NaTlO in #62 by DFT-r2SCAN → magnetic moment 0.00 μB/formula unit
CaThF6 in #65 by DFT-PBEsol → magnetic moment 0.00 μB/formula unit
Ag2Ga3AlO6(OH)2 in #6 by DFT-r2SCAN → magnetic moment 0.00 μB/formula unit
Ca2MnRh3 in #166 by DFT-PBEsol → magnetic moment 0.00 μB/formula unit
MgFeTe2 in #164 by DFT-r2SCAN → magnetic moment 0.00 μB/formula unit
barium ferroniobate in #38 by DFT-PBE (remark: another spin order may be lower) → magnetic moment 4.28 μB/formula unit
Na2LuInO4 in #12 by r2SCAN+rVV10 → magnetic moment 0.00 μB/formula unit
La2YAs2 in R-3m by DFT-r2SCAN → magnetic moment 0.00 μB/formula unit
RbRu2O6 in #227 by DFT-r2SCAN → magnetic moment 0.00 μB/formula unit
PtCuB in #70 by DFT-r2SCAN → magnetic moment 0.00 μB/formula unit
Mg2Zn3Ti5O15 in #9 by r2SCAN+U → magnetic moment 0.00 μB/formula unit
LaCo3Cu2 in #191 by DFT (LDA) (remark: other calculations of this phase find no net moment) → magnetic moment 3.49 μB/formula unit
Sr2ScRhO6 in #14 by DFT-r2SCAN → magnetic moment 2.0 μB/formula unit
zinc tin diphosphide in #164 by DFT-PBEsol → magnetic moment 0.00 μB/formula unit
MnCrGaO4 in #74 by PBE+U (remark: another spin order may be lower) → magnetic moment 8.00 μB/formula unit
gadolinium orthogallate in #221 by DFT (LDA) (remark: another spin order may be lower) → magnetic moment 7.0 μB/formula unit
La2NiO2 in I4/mmm by DFT-HSE06 (remark: another spin order may be lower) → magnetic moment 1.01 μB/formula unit
TcAu2Tl5 in #2 by DFT-r2SCAN → magnetic moment 0.00 μB/formula unit
K2UZr2S6 in #12 by r2SCAN+rVV10 → magnetic moment 0.00 μB/formula unit
RuCuBe2 in #225 by DFT-r2SCAN → magnetic moment 0.00 μB/formula unit
Rb2FeF6 in #139 by DFT-PBE → magnetic moment 4.00 μB/formula unit
CaPb3S4 in #221 by DFT-r2SCAN → magnetic moment 0.00 μB/formula unit
Ba2NiAlN3 in Pca21 by r2SCAN+rVV10 → magnetic moment 0.00 μB/formula unit
Li2BaSiTe4 in #121 by r2SCAN+rVV10 → magnetic moment 0.00 μB/formula unit
Rh2O3(II)-type indium sesquioxide by DFT-r2SCAN → magnetic moment 0.00 μB/formula unit
KCaUBr6 in #163 by r2SCAN+U → magnetic moment 3.00 μB/formula unit
Ga2SnSe3 in #156 by DFT-r2SCAN → magnetic moment 0.00 μB/formula unit
VS2 in Pnnm by DFT (LDA) (remark: another spin order may be lower) → magnetic moment 0.68 μB/formula unit
ThDy in #221 by DFT-PBEsol (remark: not the ground state) → magnetic moment 4.47 μB/formula unit
Ra4BiS5 in #87 by DFT-r2SCAN → magnetic moment 0.00 μB/formula unit
Cu2MnTiO6 in #73 by r2SCAN+U → magnetic moment 0.00 μB/formula unit
V2Pd5Rh in #139 by vdW-DF2 (remark: another spin order may be lower) → magnetic moment 1.72 μB/formula unit